Simulation summary

cubic LiZnSb was studied in HSE06, where its conventional cell volume (12 atoms) equals 246.8 Å³.
Within PBEsol, CaMgAgGa (F-43m) is found to have a conventional cell volume of 330.1 Å³, a number of atoms in the cell of 16 and a volume per atom of 20.63 Å³.
Within PBEsol, Cu3Si (I4/mmm) is found to have a conventional cell volume (Z = 2) of 91.83 Å³.
Within r²SCAN+rVV10, CuCoCr2Te6 (Imma) is found to have a conventional cell volume (80 atoms) of 1958 Å³.
ZrNi6Al (P4/mmm) was studied in r2SCAN, where its conventional cell volume (Z = 1) equals 94.90 Å³.
Within r²SCAN+U, MnIrF6 (P-1) is found to have a conventional cell volume of 105.3 Å³ and a number of formula units Z of 1.
PdCuIn (P3m1) was studied in PET-OMat-S (machine-learned potential), where its conventional cell volume (3 atoms) equals 48.73 Å³.
VMoGaC (P-6m2) was studied in r2SCAN, where its conventional cell volume equals 100.0 Å³, its number of formula units Z equals 2 and its volume per atom equals 12.50 Å³.
Ta2Se5 (C2/c) was studied in HSE06, where its conventional cell volume equals 694.2 Å³, its number of formula units Z equals 4 and its volume per atom equals 24.79 Å³.
Within r²SCAN+D3(BJ), CsZnAs (C2/m) is found to have a conventional cell volume of 385.6 Å³ and a number of formula units Z of 4.
BaSrInGaAl2 (Imm2) was studied in r2SCAN, where its conventional cell volume equals 680.4 Å³, its number of formula units Z equals 4 and its volume per atom equals 28.35 Å³.
cubic antiperovskite Ca3PN was studied in r2SCAN, where its conventional cell volume equals 103.8 Å³ and its number of atoms in the cell equals 5.
famatinite Cu3SbS4 (I-42m) was studied in PBE, where its conventional cell volume equals 320.3 Å³ and its number of atoms in the cell equals 16.
Within r2SCAN, Ge2MoN4 (R3m) is found to have a conventional cell volume (hexagonal axes, Z = 3) of 243.6 Å³.
Ca3Pd4Ge4 (Immm) was studied in r2SCAN, where its conventional cell volume equals 448.1 Å³ and its number of atoms in the cell equals 22.
Within rev-vdW-DF2, SrBi2O4 (C2/m) is found to have a conventional cell volume (Z = 4) of 509.9 Å³.
LaFe2Ge2 (I4/mmm) was studied in r2SCAN, where its conventional cell volume (10 atoms) equals 171.4 Å³.
In2Au2SbAs2P (Pmm2) was studied in PET-OMat-S (machine-learned potential), where its conventional cell volume (8 atoms) equals 218.7 Å³.
Within LDA, InTe (Immm) is found to have a conventional cell volume (8 atoms) of 226.5 Å³.
TeCl3 (Cm) was studied in rVV10, where its conventional cell volume (16 atoms) equals 470.7 Å³.
Within CHGNet 0.3.0 (machine-learned potential), Ti5Cu6Al (Immm) is found to have a conventional cell volume (24 atoms) of 341.6 Å³.
TiAg2 (P4/nmm) was studied in r2SCAN, where its conventional cell volume (Z = 2) equals 103.0 Å³.
Within PBE, FeRuSi (P-3m1) is found to have a conventional cell volume of 73.38 Å³ and a number of atoms in the cell of 6.
MnP-type RhGe was studied in r2SCAN, where its conventional cell volume equals 121.0 Å³ and its number of formula units Z equals 4.